Simulation summary

Q: What does r2SCAN with HSE06 band edges give for As-site O in orthorhombic ZnSiAsP [I2₁2₁2₁] (under the most favorable growth conditions for the defect)?
A: The formation energy in the +1 charge state with the Fermi level at the valence band maximum is 1.32 eV, the formation energy in the 0 charge state with the Fermi level at the valence band maximum is 2.67 eV and the formation energy in the -1 charge state with the Fermi level at the valence band maximum is 3.52 eV.

Task: estimate the r2SCAN+rVV10 with HSE06 band edges result for Zn-site Al in tetragonal ordered Mg₀.₅Cd₀.₂₅Zn₀.₂₅Se [I4̄2m] (under the most favorable growth conditions for the defect).
Answer: formation energy in the +1 charge state with the Fermi level at the valence band maximum -1.83 eV and formation energy in the 0 charge state with the Fermi level at the valence band maximum 0.84 eV

Task: estimate the r2SCAN+rVV10 with HSE06 band edges result for As vacancy in In2AlAs3 [I-4m2] (site 2c at 0 0.5 0.25, in the growth that favours it most) (remark: further charges may be stable).
Answer: formation energy in the +1 charge state with the Fermi level at the valence band maximum 1.37 eV, formation energy in the -1 charge state with the Fermi level at the valence band maximum 2.51 eV, formation energy in the -2 charge state with the Fermi level at the valence band maximum 4.03 eV and formation energy in the -3 charge state with the Fermi level at the valence band maximum 5.57 eV

Task: estimate the r2SCAN with HSE06 band edges result for an interstitial H atom in zinc silicate-III (under the most favorable growth conditions for the defect).
Answer: formation energy in the +1 charge state with the Fermi level at the valence band maximum -1.95 eV and formation energy in the -1 charge state with the Fermi level at the valence band maximum 6.72 eV

Task: estimate the r2SCAN with HSE06 band edges result for Sr-site Li in monoclinic Sr₂Hf₃O₈ [C2/m] (under the most favorable growth conditions for the defect).
Answer: formation energy in the +1 charge state with the Fermi level at the valence band maximum 1.96 eV, formation energy in the 0 charge state with the Fermi level at the valence band maximum 2.18 eV and formation energy in the -1 charge state with the Fermi level at the valence band maximum 3.44 eV

Task: estimate the r2SCAN+rVV10 with HSE06 band edges result for Se-site N in orthorhombic BaB₂Se₄ [Cccm] (position 8l, fractional coordinates 0.25, 0.89, 0, optimal growth conditions for incorporating the defect).
Answer: formation energy in the +1 charge state with the Fermi level at the valence band maximum 3.06 eV, formation energy in the 0 charge state with the Fermi level at the valence band maximum 3.31 eV and formation energy in the -1 charge state with the Fermi level at the valence band maximum 4.27 eV

Task: estimate the r2SCAN with HSE06 band edges result for Y on Sr's site in SrY2O4 [Cmcm] (in the growth that favours it most).
Answer: formation energy in the +1 charge state with the Fermi level at the valence band maximum -3.70 eV and formation energy in the 0 charge state with the Fermi level at the valence band maximum 0.97 eV

Task: estimate the r2SCAN with HSE06 band edges result for O on P's site in hexagonal Li3P [P63/mmc] (in the growth that favours it most).
Answer: formation energy in the +1 charge state with the Fermi level at the valence band maximum 0.21 eV and formation energy in the 0 charge state with the Fermi level at the valence band maximum 1.48 eV